Computed values

We ran PBEsol on NiY3Sb3 (P4/nmm) and found that its unit cell volume (Z = 2) is 351.7 Å³.
When Mg3WN3 (Cmcm) is calculated with r²SCAN+D3(BJ)-ATM+SOC, the unit cell volume (28 atoms) is 318.0 Å³.
When FeGaO3 (Pm-3m) is calculated with r2SCAN, the unit cell volume is 51.40 Å³ and the number of atoms in the cell is 5.
When Zn3Zr2Ge (Pmm2) is calculated with WC, the unit cell volume (Z = 1) is 99.48 Å³.
We ran r2SCAN on Al7GaLa8O24 (Pm-3m) and found that its unit cell volume (40 atoms) is 438.4 Å³ and its volume per atom is 10.96 Å³.
We ran r²SCAN+rVV10 on AlNaI4 (I4_1/a) and found that its unit cell volume (Z = 4) is 1001 Å³.
When SnSi2O6 (C222) is calculated with rigid-ion Morse (force field), the unit cell volume is 302.5 Å³, the number of formula units Z is 2 and the volume per atom is 16.81 Å³.
We ran r²SCAN+U on V4BaO11 (Cmc2_1) and found that its unit cell volume (64 atoms) is 958.7 Å³.
When PtRhMn6 (P4/mmm) is calculated with r2SCAN, the unit cell volume is 113.5 Å³, the number of atoms in the cell is 8 and the volume per atom is 14.19 Å³.
When VPuNaCl6 (P-31c) is calculated with r²SCAN+U, the unit cell volume (Z = 2) is 476.3 Å³ and the volume per atom is 26.46 Å³.
When graphite (C) (P6_3/mmc) is calculated with LDA, the unit cell volume is 34.64 Å³ and the number of atoms in the cell is 4.
When H4GaNF4 (I4/mcm) is calculated with LDA, the unit cell volume (40 atoms) is 333.4 Å³.